DFT results

| Formula | Space group | Method | Result |
|---|---|---|---|
| CuNi2O24P6Ti3 | P1 | r2SCAN+U | energy above hull 36 meV/atom; density 3.46 g/cm³ |
| At4CuIn | I-4 | r2SCAN+rVV10 | energy above hull 0.0 meV/atom; density 7.01 g/cm³; formation energy with spin-orbit coupling -0.205 eV/atom |
| Cl4GaNa | P212121 | r2SCAN+rVV10 | energy above hull 0.0 meV/atom; cohesive energy 3.26 eV/atom; density 2.61 g/cm³ |
| Cl6CrPbTl | P312 | r2SCAN+U+rVV10 | energy above hull 78 meV/atom; density 4.21 g/cm³; formation energy with spin-orbit coupling -1.243 eV/atom |